First-principles data

Ir5Ru3 [P4/mmm] / BEEF-vdW (remark: doubtful) / density of states within about 0.2 eV of the Fermi level: 0.976 states/eV per atom
Ba2SrCaCu [P4/mmm], on the lattice of Ba2SrCaAg / r²SCAN+SOC / density of states within about 0.2 eV of the Fermi level: 0.987 states/eV per atom
CMoNZr [R3m], pressure: 3 GPa / PBEsol / density of states within about 0.2 eV of the Fermi level: 0.359 states/eV per atom / mean Fermi velocity: 5.152 10⁵ m/s
HfAuN, (010) film, about 10 Å thick (on the ordered crystal's own axes), with Hg for the outermost Au / PBEsol / density of states within about 0.2 eV of the Fermi level: 0.209 states/eV per atom